Computed values

Within r²SCAN, orthorhombic SrP$_{2}$N$_{4}$ in Ima2, no. 46 is found to have a cell volume V (Z = 4) of 346.4 Å³ and a volume per atom of 12.37 Å³. Within r²SCAN, rhombohedral Sc$_{4}$Rh$_{2}$CuAg in R-3m, no. 166 is found to have a cell volume V (hexagonal axes) of 418.8 Å³, a number of formula units Z of 3 and a volume per atom of 17.45 Å³. Within HSE, orthorhombic Pt$_{2}$GeSn in Fdd2, no. 43 is found to have a cell volume V of 1180 Å³ and a number of formula units Z of 16. monoclinic HfGeO$_{4}$ in Cm, no. 8 was studied in LAK, where its cell volume V equals 309.7 Å³ and its number of atoms in the cell equals 24.